formula  symmetry  functional  result
Mg2HgZn3Te6  P3m1  DFT-r2SCAN  volume of the conventional unit cell (12 atoms) 376.8 Å³; volume per atom 31.40 Å³
Ca2TaO4  I4/mmm, #139  MACE-MPA-0 (machine-learned potential)  volume of the conventional unit cell (Z = 2) 193.8 Å³
Na3LiTi2O6  C2/m, #12  DFT-r2SCAN  volume of the conventional unit cell 247.9 Å³; number of formula units Z 2
Cu2CdS4  I41/a, #88  vdW-DF-cx  volume of the conventional unit cell (28 atoms) 499.8 Å³
MgAl  P-6m2, #187  DFT-r2SCAN  volume of the conventional unit cell 37.90 Å³; number of formula units Z 1; volume per atom 18.95 Å³
Zr2PbAsTe2  P-4m2, #115  vdW-DF3-opt1  volume of the conventional unit cell (Z = 1) 141.9 Å³; volume per atom 23.65 Å³
Cd5SSeTe3  R3m, #160  DFT-PBEsol  volume of the conventional unit cell (hexagonal axes) 927.9 Å³; number of formula units Z 3
Sr2InNbS6  Pmm2  DFT-PBEsol  volume of the conventional unit cell 250.7 Å³; number of formula units Z 1